{"compound": "VPdAu", "space_group": "I4mm", "method": "r²SCAN with spin–orbit coupling", "magnetic anisotropy constant K [MJ/m³]": 0.64, "E_MCA [meV per magnetic atom]": 0.19}
{"compound": "trigonal Bi4Te7V", "space_group": "P-3m1", "method": "r²SCAN with spin–orbit coupling", "magnetic anisotropy constant K [MJ/m³]": -0.075, "magnetic polarization J (spin only) [T]": 0.09}
{"compound": "orthorhombic FePd5Pt6", "space_group": "Immm", "method": "r²SCAN with spin–orbit coupling", "magnetic anisotropy constant K [MJ/m³]": 3.11, "E_MCA [meV per magnetic atom]": 3.5, "magnetocrystalline anisotropy field μ₀H_A [T]": 17, "magnetic hardness parameter κ": 4.36, "BH_max limit [kJ/m³]": 41, "magnetic polarization J (spin only) [T]": 0.45}
{"compound": "Ti2Fe2Ir2InGa", "space_group": "P-4m2", "method": "r²SCAN with spin–orbit coupling", "magnetic anisotropy constant K [MJ/m³]": -3.05, "E_MCA [meV per magnetic atom]": -1.1}
{"compound": "MgCoIn2", "space_group": "Cmcm", "method": "r²SCAN with spin–orbit coupling", "magnetic anisotropy constant K [MJ/m³]": 0.78, "E_MCA [meV per magnetic atom]": 0.37, "magnetic polarization J (spin only) [T]": 0.15}
{"compound": "monoclinic Co2In5Sc4", "space_group": "P2/m", "method": "r²SCAN with spin–orbit coupling", "magnetic anisotropy constant K [MJ/m³]": 0.049, "E_MCA [meV per magnetic atom]": 0.035, "magnetic polarization J (spin only) [T]": 0.05}
{"compound": "Ti2CoIr2AuAl2", "space_group": "P-4m2", "method": "r²SCAN with spin–orbit coupling", "magnetic anisotropy constant K [MJ/m³]": 0.69, "E_MCA [meV per magnetic atom]": 0.50, "magnetic polarization J (spin only) [T]": 0.20}
{"compound": "Hf3CrCo8", "space_group": "R3m", "method": "r²SCAN with spin–orbit coupling", "magnetic anisotropy constant K [MJ/m³]": 1.42, "E_MCA [meV per magnetic atom]": 0.16, "magnetocrystalline anisotropy field μ₀H_A [T]": 3.6, "magnetic hardness parameter κ": 1.35, "BH_max limit [kJ/m³]": 193, "magnetic polarization J (spin only) [T]": 0.99}
{"compound": "monoclinic BiCr2FeO8", "space_group": "C2/m", "method": "r²SCAN with spin–orbit coupling", "magnetic anisotropy constant K [MJ/m³]": 0.15, "E_MCA [meV per magnetic atom]": 0.041, "magnetic polarization J (spin only) [T]": 0.09}
{"compound": "Cr3PtB3", "space_group": "Cmcm", "method": "r²SCAN with spin–orbit coupling", "magnetic anisotropy constant K [MJ/m³]": 6.51, "E_MCA [meV per magnetic atom]": 0.97}
{"compound": "hexagonal Mn2Zr", "space_group": "P6_3/mmc", "method": "r²SCAN with spin–orbit coupling", "magnetic anisotropy constant K [MJ/m³]": 0.62, "E_MCA [meV per magnetic atom]": 0.097}
{"compound": "trigonal MgMnO6Te", "space_group": "P-31c", "method": "r²SCAN with spin–orbit coupling", "magnetic anisotropy constant K [MJ/m³]": 0.18, "E_MCA [meV per magnetic atom]": 0.11}